Simulation summary

MnSn$_{5}$Br$_{12}$ (space group No. 12) | r2SCAN with spin–orbit coupling | anisotropy constant K: 0.0002 MJ/m³ | MCA energy: 0.0006 meV per magnetic atom | μ₀M_spin: 0.10 T
Hf$_{3}$FeRu$_{2}$ (space group No. 123) | r2SCAN with spin–orbit coupling | anisotropy constant K: -0.28 MJ/m³